Computed values

compound, space group, system, theory, remark, result
Ba3P4(010) [Fdd2]/NaErS2(0001) [R-3m] junction, -, -, r²SCAN+rVV10, -, interfacial work of separation 0.705 J/m^2; shortest nearest-neighbor distance across the interface 2.73 Å; dipole-induced potential shift at the interface 0.982 eV
Sc4Mg3Cu, P4/mmm, -, DFT-r2SCAN, -, net spin moment 0.00 Bohr magnetons per atom
Cs3Te2OF10, I4/mmm, -, r²SCAN shifted to the HSE06 gap, -, ordinary index no at 589 nm (E ⊥ c) 1.55; index of refraction for c-polarized light (589 nm) 2.91
MnZn6, Fm-3m, -, DFT-r2SCAN, -, ε2^inter(0.5 eV) 46; ε2^inter(0.75 eV) 42; ε2^inter(1 eV) 47; ε2^inter(1.25 eV) 64; ε2^inter(1.5 eV) 45; ε2^inter(2 eV) 29
Y3Zn2Ga, P4/mmm, -, DFT-r2SCAN, -, density of states at the Fermi energy 0.78 per eV per atom
Ca2Mg5Si8O22F2, C2/m, -, DFT-r2SCAN, -, phonon cut-off frequency ν_max 1177 cm⁻¹; highest long-wavelength LO phonon frequency ωLO 1177 cm⁻¹; mean vibrational frequency 490 cm⁻¹; ΘD from the first moment of the phonon DOS 940 K; widest gap in the phonon density of states 89 cm⁻¹; zero-point energy (ZPE) 91.2 meV atom⁻¹
WIn16Ga15Sb32, I-4m2, -, r²SCAN+rVV10, the magnetic order is undecided, maximum on-site magnetic moment 0.64 Bohr magnetons; Js 0.00 T; Fermi-level spin polarization magnitude 0.00 %; energy change from FM to the most stable non-FM ordering -1 meV per magnetic atom
PtBr2I2, Cmmm, "point defect Cl_I, 1/10 substitution", r²SCAN+D3(BJ), -, calculated widest DOS gap near the Fermi level EF 0.446 eV; calculated energy gap between occupied and unoccupied states 0.446 eV
Heusler Co2TiAl, -, "(111) surface plane, top layer half a layer of Co, then Ti", DFT-r2SCAN, -, work function Φ 3.65 eV
AgBiCr4O14, I4, -, r²SCAN + SOC, "The holes are so heavy that they may hop rather than move in bands, which the calculation assumes", relaxation-time-normalized electrical conductivity of the undoped crystal at 900 K 2.7e-05 ×10¹⁸ per Ω m s
Nb2Cr4Si3C3, C2/c, -, DFT-r2SCAN, -, density of states at the Fermi energy 0.54 per eV per atom
La2Ir2Pd, C2/m, -, DFT-HSE06, -, average volume per atom 21.8 Å^3/atom
C24H34Cl2N4NiO4P2S4, P-1, -, r²SCAN+rVV10 shifted to the HSE06 gap, -, RI at 589 nm (vibration direction 49° from b) 1.59; RI at 589 nm (vibration direction 42° from b) 1.72; principal refractive index at 589 nm (37° from a) 1.85
HfTi2Sb, Cmcm, "(010) surface plane, thickness t = 10.0 Å", DFT-HSE06, -, work function Φ 3.21 eV
In5GaP5As, Pmm2, -, DFT (LDA), -, calculated smallest direct gap 0.209 eV
CeCdAsN, P4/nmm, -, r²SCAN + SOC, -, VB spin splitting 0.00 meV; spin-splitting parameter α of the valence band 0.00 eV Å; conduction-electron spin splitting 0.00 meV; conduction-band spin-splitting constant α 0.00 eV Å
AlB2-type yttrium diboride, -, (11-22) surface plane, DFT-r2SCAN, -, surface energy γ 1.99 J/m^2
melt-quenched amorphous Te0.69Sb0.19Ge0.12, -, -, r²SCAN+rVV10, a learned potential made the glass, density 5.693 g/cm3; tensile modulus 20.199 GPa; mean number of nearest neighbours 2.592; mean bond length 2.805 Å; per-atom formation energy 0.030 eV per atom
TiNi2, Fd-3m, -, SevenNet-0 (machine-learned potential), -, average volume per atom 12.7 Å^3/atom
TlGeVBr6, P312, -, r²SCAN+U+rVV10, -, Nv at 300 K 9.8e+19 per cm³; VB1–VB2 splitting in the spin channel of the VBM 0.43 eV; energy offset to the valence-band maximum of the other spin channel 0.22 eV
K3La(AsO4)2, P21, -, DFT-r2SCAN, -, E above hull 0.0 meV atom⁻¹; energy of cohesion 4.73 eV per atom; density 3.98 g/cm3
K5Li2PrF10, Pnma, -, DFT-r2SCAN, -, splitting of the top two valence bands 0.00 eV
MgPd6Al8, R-3, -, DFT-r2SCAN, -, modulus of elasticity in shear 65.9 GPa; tensile modulus 169 GPa; negative ratio of transverse to axial strain 0.29; density 6.03 g/cm3; bulk modulus 132 GPa; universal anisotropy factor AU 0.11
YNiRhGa2, P4/nmm, -, DFT-r2SCAN, -, average volume per atom 16.7 Å^3/atom